Calculated properties

| compound | symmetry | system | method | remark | net moment [μB per atom] |
|---|---|---|---|---|---|
| SrBiO2(NO3) | Cmcm | - | DFT-r2SCAN | - | 0.0 |
| EuMgRuH<sub>6</sub> | F-43m, no. 216 | - | DFT-r2SCAN | - | 0.8 |
| PbFeP<sub>2</sub>O<sub>7</sub> | P2<sub>1</sub>/c, no. 14 | - | r²SCAN+U | - | 0.0 |
| olivine-type nickel(III) phosphate | - | - | r²SCAN+U | - | 0.2 |
| Ta<sub>3</sub>V<sub>2</sub>SiC | Fd-3m, no. 227 | - | DFT-PBEsol | - | 0.0 |
| Co<sub>2</sub>Ag<sub>2</sub>Ir<sub>3</sub> | Cm, no. 8 | ε<sub>biax</sub> = +1.6% in the (001) plane, all other strains zero | DFT-r2SCAN | - | 0.8 |
| Cs<sub>2</sub>NaVI<sub>6</sub> | P-3m1, no. 164 | - | WC | - | 0.2 |
| NaEuO2 | C2/c | - | DFT-r2SCAN | - | 1.5 |
| CrCdInF<sub>6</sub> | P312, no. 149 | - | DFT-PBEsol | - | 0.3 |
| Co2Ru5 | C2/m | - | DFT-r2SCAN | the magnetic order is undecided | 0.6 |
| RuO(SO4) | C2/c | - | DFT-r2SCAN | - | 0.0 |
| MnCo<sub>4</sub>In<sub>3</sub> | R-3m, no. 166 | (0001) plane strained biaxially by +1.5% | DFT-HSE06 | - | 1.3 |
| CrCoIr6 | P-6m2 | - | DFT-r2SCAN | - | 0.3 |
| Mn(HF<sub>2</sub>)<sub>2</sub> | Fddd, no. 70 | - | r²SCAN+U | - | 0.0 |
| La<sub>6</sub>IrSn<sub>2</sub> | P-62m, no. 189 | - | DFT-r2SCAN | - | 0.0 |
| TiNb2O5 | P63/mmc | - | r²SCAN+U | - | 0.0 |